DFT results

Formula, Case, Functional, Remark, Result, expt.
In (101) contact to 1L SnS2, -, r²SCAN+rVV10 with HSE06 band edges, "this method failed a lab check: a barrier's change between two contacts, against spectra", Schottky barrier height for electrons 0.155 eV; Schottky barrier height for holes 2.31 eV, -
ZnO (0001)–HfW2 interface, -, r²SCAN with HSE06 band edges, this method failed its lab check, Schottky barrier height for electrons -0.25 eV; Schottky barrier height for holes 2.75 eV, -
film of Pm-3m YPt3 (110) on Pca21 HfO2 (110), -, r²SCAN+rVV10 with HSE06 band edges, this method failed a lab check: a barrier's change between two metals on one substrate, Schottky barrier height for electrons 2.95 eV; Schottky barrier height for holes 3.09 eV, -
W in place of Ti at the interface of TiSi(001) on Si(111), 1.95×10¹⁴ per cm², HSE, an idealized interface; the same calculation in r2SCAN failed its lab check, "Schottky barrier height for electrons, φ_Bn 0.22 eV; SBH for holes 0.93 eV", -
Au(111) on ZrO2(001) (baddeleyite structure), -, r²SCAN+rVV10 with HSE06 band edges, -, Schottky barrier height for electrons 1.75 eV, "Au on ZrO2: Schottky barrier for electrons 3.5 eV (ALD film on (100) Si, internal photoemission)"
film of Pm-3m FeCo (110) on P31c Si3N4 (10-10), -, r²SCAN+rVV10 with HSE06 band edges, this method failed a lab check: a barrier's change between two metals on one substrate, Schottky barrier height for electrons 4.24 eV; Schottky barrier height for holes 1.90 eV, -
Fm-3m Pt(111) on Fm-3m Cs2ZrCl6(111), -, r²SCAN+rVV10 with HSE06 band edges, this method failed a lab check: a barrier's change between two metals on one substrate, Schottky barrier height for electrons 1.98 eV; Schottky barrier height for holes 2.95 eV, -
AlSb (110)–MnSi interface, -, r²SCAN with HSE06 band edges, this method failed a lab check: a barrier's change between two contacts on one III–V crystal; this method failed a lab check: a barrier's change between two nitrides or other such compounds on Si or Ge, Schottky barrier height for electrons 0.894 eV; Schottky barrier height for holes 0.677 eV, -
film of Fm-3m Au (100) on I41/amd ZrSiO4 (110), -, r²SCAN+rVV10 with HSE06 band edges, this method failed a lab check: a barrier's change between two metals on one substrate, Schottky barrier height for electrons 1.99 eV; Schottky barrier height for holes 4.50 eV, -
P4/mbm Nb3B2(100) on P212121 KAs(001), -, r²SCAN+rVV10 with HSE06 band edges, this method failed a lab check: a barrier's change between two metals on one substrate, Schottky barrier height for electrons 0.94 eV; Schottky barrier height for holes 0.40 eV, -
SiGe (001)–Ga interface, -, r²SCAN with HSE06 band edges, -, Schottky barrier height for electrons 0.867 eV; Schottky barrier height for holes 0.168 eV, -
a-GaNbO4 on 4H-SiC, -, r²SCAN with hybrid band edges, a learned potential made the glass; this method failed a lab check: barrier for electrons, electron injection barrier 0.086 eV, -
GaN (10-10)–RhSi interface, -, r²SCAN with HSE06 band edges, this method failed its lab check, Schottky barrier height for electrons 1.02 eV; Schottky barrier height for holes 2.13 eV, -
P4/mmm FeNi(100) on F-43m ScNiBi(110), -, r²SCAN+rVV10 with HSE06 band edges, this method failed a lab check: a barrier's change between two metals on one substrate, Schottky barrier height for electrons 0.22 eV; Schottky barrier height for holes -0.02 eV, -
monolayer WS2 on Y(0001), -, r²SCAN+rVV10 with HSE06 band edges, "this method failed a lab check: a barrier's change between two contacts, against spectra", Schottky barrier height for electrons 0.521 eV; Schottky barrier height for holes 1.545 eV, -
film of I4/mcm Zr2Si (001) on P21/c NdPO4 (001), -, r²SCAN+rVV10 with HSE06 band edges, this method failed a lab check: a barrier's change between two metals on one substrate; 4f levels left out, Schottky barrier height for electrons 2.17 eV; Schottky barrier height for holes 5.34 eV, -
Ta on F-terminated diamond(111), -, r²SCAN with HSE06 band edges, this method failed its lab check, Schottky barrier height for electrons 1.12 eV; Schottky barrier height for holes 4.17 eV, -
NbSi2 on SiGe(110), -, r²SCAN with HSE06 band edges, -, Schottky barrier height for electrons 0.606 eV; Schottky barrier height for holes 0.429 eV, -
Fm-3m Pt(111) on P21/c Ba2TiO4(001), -, r²SCAN+rVV10 with HSE06 band edges, this method failed a lab check: a barrier's change between two metals on one substrate, Schottky barrier height for electrons 3.92 eV; Schottky barrier height for holes 1.85 eV, -
Dy on GaAs(001), -, r²SCAN with HSE06 band edges, this method failed a lab check: a barrier's change between two contacts on one III–V crystal; this method failed a lab check: a barrier's change between two nitrides or other such compounds on Si or Ge; 4f levels left out, Schottky barrier height for electrons 0.28 eV; Schottky barrier height for holes 0.94 eV, "Dy on GaAs: Schottky barrier for electrons 0.85 eV (single crystal, (100) face, n-type, I-V)"
GaP (110)–Tb interface, -, r²SCAN with HSE06 band edges, this method failed a lab check: a barrier's change between two contacts on one III–V crystal; this method failed a lab check: a barrier's change between two nitrides or other such compounds on Si or Ge; 4f levels left out, Schottky barrier height for electrons 1.16 eV; Schottky barrier height for holes 1.08 eV, -
Pb (001)/anatase-structured TiO2 (001), -, r²SCAN+rVV10 with HSE06 band edges, -, Schottky barrier height for electrons 0.0429 eV, -
film of Fm-3m ZrC (100) on Fm-3m Li3Sb (111), -, r²SCAN+rVV10 with HSE06 band edges, this method failed a lab check: a barrier's change between two metals on one substrate, Schottky barrier height for electrons 1.09 eV; Schottky barrier height for holes -0.0585 eV, -
Hf3Rh5 on diamond(110), -, r²SCAN with HSE06 band edges, this method failed its lab check, Schottky barrier height for electrons 4.30 eV; Schottky barrier height for holes 0.99 eV, -
P6/mmm YGa2(10-11) on P63mc AlN(10-10), -, r²SCAN+rVV10 with HSE06 band edges, this method failed a lab check: a barrier's change between two metals on one substrate, Schottky barrier height for electrons 2.61 eV; Schottky barrier height for holes 3.03 eV, -
Pm-3m CuAu3(111) on P63/mmc MoS2(0001), -, r²SCAN+rVV10 with HSE06 band edges, this method failed a lab check: a barrier's change between two metals on one substrate, Schottky barrier height for electrons 0.538 eV; Schottky barrier height for holes 0.908 eV, -
film of P6/mmm ZrB2 (11-20) on Pnma LaInO3 (110), -, r²SCAN+rVV10 with HSE06 band edges, this method failed a lab check: a barrier's change between two metals on one substrate, Schottky barrier height for electrons 1.01 eV; Schottky barrier height for holes 3.34 eV, -
CuZn(110) on TiO2-ended SrTiO3(001) (cubic perovskite structure), -, r²SCAN+rVV10 with HSE06 band edges, -, Schottky barrier height for electrons 0.394 eV, -
HfN (100) contact to 1L PtTe2, -, r²SCAN+rVV10 with HSE06 band edges, "the sheet didn't stay whole; this method failed a lab check: a barrier's change between two contacts, against spectra", Schottky barrier height for electrons 0.712 eV; Schottky barrier height for holes -0.0611 eV, -
Cu (111) contact to 1L PtS2, -, r²SCAN+rVV10 with HSE06 band edges, "this method failed a lab check: a barrier's change between two contacts, against spectra", Schottky barrier height for electrons 1.013 eV; Schottky barrier height for holes 1.637 eV, -
Im-3m Ta(111) on R-3m BaNiF6(11-20), -, r²SCAN+rVV10 with HSE06 band edges, this method failed a lab check: a barrier's change between two metals on one substrate, Schottky barrier height for electrons 0.490 eV; Schottky barrier height for holes 3.49 eV, -
monolayer MoSSe (S side down) on CoSi2(110), -, r²SCAN+rVV10 with HSE06 band edges, "this method failed a lab check: a barrier's change between two contacts, against spectra", Schottky barrier height for electrons 0.508 eV; Schottky barrier height for holes 1.439 eV, -